Simulation summary

## LiCa₂H₄ (lithium calcium hydride) [No. 139]
DFT (r2SCAN) results
unit-cell volume: 163.2 Å³
number of atoms in the cell: 14

## Ni₂IrPdSi₂ (nickel iridium palladium silicide) [No. 99]
DFT (r2SCAN) results
cell volume V (Z = 1): 74.04 Å³
volume per atom: 12.34 Å³

## BaSrTiS₄ (barium strontium titanium sulfide) [No. 11]
hybrid DFT (HSE06) results
unit cell volume: 383.6 Å³
number of formula units Z: 2

## MgBr2 [P-3m1]
r2SCAN+rVV10 results
unit cell volume: 79.47 Å³
number of formula units Z: 1

## Sc2InAl2N5 [Imm2]
DFT (r2SCAN) results
conventional cell volume (20 atoms): 208.8 Å³

## Rh2UO6 [P-31m]
DFT (r2SCAN) results
unit cell volume: 104.9 Å³
number of atoms in the cell: 9
volume per atom: 11.65 Å³

## Sr4RuNbO8 [Cmmm]
DFT (r2SCAN) results
cell volume V (Z = 2): 396.5 Å³

## InGa4BAs6 [Pm]
DFT (LDA) results
cell volume (Z = 1): 257.1 Å³

## LiMg2AlV4O8 [C222]
r2SCAN+U results
conventional cell volume (32 atoms): 303.4 Å³

## Ba₂PuNbO₆ (barium plutonium niobium oxide) [No. 12]
r2SCAN+U results
conventional cell volume (20 atoms): 315.0 Å³

## Al-Tl-Bi compound AlTlBi₂ [No. 122]
DFT-PBEsol results
unit-cell volume: 574.2 Å³
number of atoms in the cell: 16

## Na₂AgPbCl₆ (sodium silver lead chloride) [No. 146]
r2SCAN+rVV10 results
cell volume (hexagonal axes, 30 atoms): 765.3 Å³
volume per atom: 25.51 Å³